With r2SCAN+rVV10, we obtain for hexagonal Ta5N6(10-10) on top of orthorhombic inverse perovskite Sr3SiO(010) (remark: this method failed a lab check: work of separation) an interfacial work of separation of 2.57 J m-2.
With DFT-r2SCAN, we obtain for Lu2Nb2O7 (#227) an electronic density of states at the Fermi level N(E_F) of 0.035 per eV per atom.
Calculations on ordered AuSe0.5S0.5 (#8) with r2SCAN+rVV10 yield a √⟨u_a²⟩ of S at 298 K of 0.131 Å, a root-mean-square displacement of sulfur atoms along b at 298 K of 0.107 Å and a S c-axis RMS displacement at 298 K of 0.118 Å.
With r2SCAN+U and HSE06, we obtain for MgHfV2O6 (P1) (remark: signs depend on the cell's orientation) a piezoelectric charge constant (d21) of 1.2 pC/N, a piezoelectric charge constant (d22) of -1.3 pC/N, a piezoelectric charge constant (d23) of 0.3 pC/N, a piezoelectric charge constant (d24) of 4.0 pC/N, a piezoelectric charge constant (d25) of -1.5 pC/N and a piezoelectric charge constant (d26) of 2.4 pC/N.
With DFT-r2SCAN, we obtain for AlMg6Zn (#187) an average Bader volume of Mg of 9.4 Å^3, an average Bader volume of Zn of 48.5 Å^3 and an average Bader volume of Al of 55.4 Å^3.
Calculations on LiCuNiF6 (P42nm) with r2SCAN+U yield an absolute value of eQV_zz/h at the copper nucleus of 2.57 MHz, a highest ν_NQR(Cu) of 1.42 MHz, a principal EFG component V_zz at the Ni site of 0.40 ×10²¹ V/m², an asymmetry parameter of the electric field gradient at Ni of 0.92, an absolute value of eQV_zz/h at the nickel nucleus of 1.59 MHz and a highest ν_NQR(Ni) of 0.898 MHz.
Calculations on Au2PdZn2 (#166) with DFT-r2SCAN yield a ħω_p of 6.9 eV, a Fermi velocity v_F (rms) of 1.19 ×10⁶ m/s, a density of states at the Fermi level for both spins of 0.20 per eV per atom, an EPC constant λ of 0.31, a transport EPC parameter of 0.36 and a phonon energy ħω where cumulative λ_tr(ω) reaches λ_tr/2 of 5.5 meV.
Calculations on Lu3O6Rh (#148) with r2SCAN+rVV10 yield a net magnetic moment μ of 0.00 Bohr magnetons per atom.
Calculations on electron transport in AsO4Sb (#11) with r2SCAN with spin–orbit coupling yield a Seebeck coefficient S at T = 600 K and doping concentration 1e+18 cm⁻³ of -716 μV/K, a Seebeck coefficient S at T = 600 K and doping concentration 1e+19 cm⁻³ of -518 μV/K, a Seebeck coefficient S at T = 600 K and doping concentration 1e+20 cm⁻³ of -323 μV/K and a Seebeck coefficient S at T = 600 K and doping concentration 1e+21 cm⁻³ of -146 μV/K.
Calculations on rhombohedral NaInS2(10-11)/monoclinic SrSiO3(100), coincidence cell 3 with r2SCAN+rVV10 with HSE06 band edges yield a valence band offset of NaInS2 with respect to SrSiO3 of 1.90 eV and a conduction band offset of NaInS2 with respect to SrSiO3 of -1.75 eV.
Calculations on Cd4MgS8Zn3 (#156) (under uniaxial strain of +0.8% in the [0001] direction) with MACE-MPA-0 (machine-learned potential) yield a strain energy per atom of 0.392 meV atom⁻¹ and a longitudinal stress in uniaxial tension (+) or compression (−) of 0.670 GPa.
Calculations on Th2RhB10 (Pbam) with DFT-r2SCAN yield a spectral reflectance R(λ) at 450 nm of 35 %, a spectral reflectance R(λ) at 550 nm of 34 %, a spectral reflectance R(λ) at 633 nm of 43 % and a spectral reflectance R(λ) at 650 nm of 44 %.